Simulation summary

BaSrMn4O6 (C2/m) by PET-OMat-S (machine-learned potential) (remark: doubtful: it relaxed to a cell whose proportions differ from the given one's by over 8%) -> lowest optical phonon frequency at Γ (imaginary shown as negative) 46.69 cm^-1
GaRh7 (Fm-3m) by PET-MAD-S 1.6 (machine-learned potential) -> lowest optical phonon frequency at Γ (imaginary shown as negative) 88.30 cm^-1
Zn2La2AsSbO2 (P4mm), under biaxial strain of +2.4% in the (001) plane, other dimensions fixed by GGA-PBEsol -> lowest optical phonon frequency at Γ (imaginary shown as negative) 46.23 cm^-1
InBa2O3F (P4/nmm), ε_biax = +1% in the (001) plane by r2SCAN meta-GGA -> lowest optical phonon frequency at Γ (imaginary shown as negative) 41.39 cm^-1, ε∞ (isotropic average) 3.612, n∞ (orientational average) 1.901, refractive index difference ne − no -0.049
Cu2ZrGe (Fm-3m) by WC -> lowest optical phonon frequency at Γ (imaginary shown as negative) 151.3 cm^-1
NiSi (Pmmn), [010], [100] shear strain component = +4.5% by HSE06 hybrid DFT -> lowest optical phonon frequency at Γ (imaginary shown as negative) 174.4 cm^-1
RhIrHfMg (F-43m) by SevenNet-l3i5 (machine-learned potential) -> lowest optical phonon frequency at Γ (imaginary shown as negative) 100.7 cm^-1
Au8VNb (Cmmm) by r2SCAN meta-GGA -> lowest optical phonon frequency at Γ (imaginary shown as negative) 43.88 cm^-1
Mg3MoN4 (Pmn21) by HSE06 hybrid DFT -> lowest optical phonon frequency at Γ (imaginary shown as negative) 151.2 cm^-1
Pd3In2Sn3 (R-3m) by HSE06 hybrid DFT -> lowest optical phonon frequency at Γ (imaginary shown as negative) -74.65 cm^-1
Co2CdO3 (P3m1) by GGA-PBEsol (remark: not the ground state) -> lowest optical phonon frequency at Γ (imaginary shown as negative) 30.38 cm^-1
GaPt5 (Cmmm) by HSE06 hybrid DFT -> lowest optical phonon frequency at Γ (imaginary shown as negative) 86.79 cm^-1